Simulation summary

r2SCAN+rVV10 run on rhombohedral K3In3SnBr8 [R-3m] finished: energy above the ground-state hull = 80 meV/atom, cohesive energy = 2.94 eV/atom, density = 3.62 g/cc, formation energy per atom including spin-orbit coupling = -1.197 eV/atom
r2SCAN run on monoclinic Zr3TaMn8 [Cm] finished: distance between nearest manganese atoms = 2.49 Å, Ta–Mn nearest-neighbor distance = 2.90 Å, Zr–Mn nearest-neighbor distance = 2.90 Å
r2SCAN run on trigonal LaGaV2O8 [P-3m1] finished: in-plane (ab) electron effective mass = 2.9 mₑ, electron m* (∥ c) = 33 mₑ
HSE06 run on cubic Sr2HfSnO6 [Fm-3m], at 10 GPa finished: calculated band gap Eg = 6.35 eV
r2SCAN run on orthorhombic Tc2Ru5Ir [Amm2] finished: average imaginary part of the interband relative permittivity (800–2500 nm) = 63
r2SCAN+U run on FeSiO3 [C2/c] finished: energy above the ground-state hull = 3 meV/atom, density = 3.93 g/cc [measured: FeSiO3 (ferrosilite (orthorhombic pyroxene), Pbca): density 4.002 g/cm³ (single crystal, 298 K)]
HSE06 run on orthorhombic CsNpSeF2 [Cmcm] finished: calculated energy gap for one spin direction = 3.21 eV
r2SCAN+rVV10 run on orthorhombic C8H6Cl2O4 [Pnma] finished: energy above the ground-state hull = 367 meV/atom, cohesive energy = 4.81 eV/atom, density = 1.84 g/cc
PBEsol+DMFT run on monoclinic iron monosilicide [P21/c], +0.8% uniaxial strain along [100] finished: largest local d moment surviving at long times in the paramagnet = 0.440 μ_B, largest instantaneous d-shell magnetic moment = 1.683 μ_B, QP mass enhancement = 1.559
r2SCAN run on hexagonal Nb2FeCo3 [P63/mmc] finished: worst-axis resistivity scaling figure of merit ρ0 × λ = 20.7 ×10⁻¹⁶ Ω m²
DD-RSH-CAM run on orthorhombic strontium magnesium fluoride [Cmc21], Sr self-interstitial (Sr_i) (remark: further charges may be stable) finished: charge-state transition level (0/+) referenced to the VBM = 11.75 eV, charge-state transition level (0/+) under the CBM = 1.62 eV
r2SCAN run on orthorhombic Hf3Cr3Si3H2 [Pmmn], (102) surface finished: WF = 4.18 eV
r2SCAN+rVV10 with HSE06 band edges run on IrO2(100) [P42/mnm]/Sc2O2S(0001) [P63/mmc] (remark: this method failed a lab check: a barrier's change between two metals on one substrate) finished: n-type Schottky barrier = 2.11 eV, p-type Schottky barrier = 1.13 eV
rev-vdW-DF2 run on trigonal SnPtS4 [P-3m1] finished: average electron effective mass = 0.42 mₑ
r2SCAN+rVV10 run on monoclinic C6H7NO3S [P21/c] finished: n(C 2p) per atom summed over filled states = 2.9, occupied C 2p band centre relative to the VBM = -4.22 eV, n(H 1s) per atom summed over filled states = 0.6, occupied H 1s band centre relative to the VBM = -6.09 eV, n(O 2p) per atom summed over filled states = 4.9, occupied O 2p band centre relative to the VBM = -2.64 eV
r2SCAN run on LaCu2GaSi [P4/nmm] finished: real dielectric function ε1(633 nm) = -0.98, optical dielectric constant (imaginary part, 633 nm) = 15
r2SCAN run on cubic Co21Ge2B6 [Fm-3m] finished: average volume of cobalt atoms by Bader partitioning = 10.0 Å3, average volume of germanium atoms by Bader partitioning = 12.9 Å3, average volume of boron atoms by Bader partitioning = 7.3 Å3
r2SCAN run on Ag7PS6 [P213] finished: n(Ag 4d) per atom summed over filled states = 9.8, occupied Ag 4d band centre relative to the VBM = -3.24 eV, n(P 3p) per atom summed over filled states = 2.8, n(S 3p) per atom summed over filled states = 4.8, occupied S 3p band centre relative to the VBM = -3.15 eV
PBEsol run on hexagonal Ca3SeC3 [P-6m2], -1.5% uniaxial strain along [0001] finished: mean atomic volume = 18.3 Å³ per atom
r2SCAN run on tetragonal Rb2AmTa2O7 [I4/mmm] finished: n(Rb 4p) per atom summed over filled states = 5.9, occupied Rb 4p band center relative to the Fermi level = -12.46 eV, n(Am 6d) per atom summed over filled states = 0.8, occupied Am 6d band center relative to the Fermi level = -5.87 eV, n(Am 5f) per atom summed over filled states = 6.8, occupied Am 5f band center relative to the Fermi level = -0.27 eV
r2SCAN+rVV10 run on CaFI/MoO3 van der Waals heterostructure (remark: unreliable, as it has next to no gap) finished: binding energy Eb = 7.49 meV/Å^2, d_interlayer = 3.20 Å, interfacial dipole shift = -0.378 eV
r2SCAN run on orthorhombic Ca4SnAs4 [P212121] finished: formation energy = -1.13 eV/atom
r2SCAN run on tetragonal Y2GaPb5 [P4/mmm] finished: magnetic moment per atom = 0.00 μB/atom
r2SCAN+rVV10 shifted to the HSE06 gap run on monoclinic CdGa2Br6 [C2/c] finished: threshold energy for direct absorption of 1 per micrometer = 3.72 eV, calculated E_onset − Eg = 0.03 eV, threshold energy for direct absorption of 10 per micrometer = 3.96 eV, direct absorption coefficient at 589 nm = 0.00 per μm, η_max of an ideal 0.5 μm thick solar cell (direct transitions only) = 0.5 %
PBEsol run on tetragonal Ta2WC2 [I4/mmm] finished: incompressibility = 314 GPa
r2SCAN run on tetragonal NdNi2Ge2 [I4/mmm] finished: mean atomic volume = 16.7 Å³ per atom
r2SCAN run on orthorhombic MgPt2In [Pmm2] finished: Mg–Pt nearest-neighbor distance = 2.77 Å, Pt–In nearest-neighbor distance = 2.80 Å
N12 run on tetragonal FePt2Cd [P4/mmm] finished: mL (most magnetic element) = 0.062 μ_B
PBEsol run on tetragonal Fe4Ni [I4/m] (remark: doubtful) finished: spin polarization ratio near the Fermi energy = -36.08 %
r2SCAN+rVV10 run on a-Hf0.62Si0.38O0.8N0.8 (remark: a learned potential made the glass; this method failed its lab check; its conductivities tend to be low) finished: Allen–Feldman thermal conductivity κAF at T = 600 K = 0.798 W/mK
PBE0 run on MgHgS2 [Cm] finished: calculated band gap Eg = 3.07 eV
RPA@r2SCAN run on monoclinic TiSiP2 [Pm] (remark: doubtful: it includes the strain energy of another functional's geometry) finished: formation energy = -0.57 eV/atom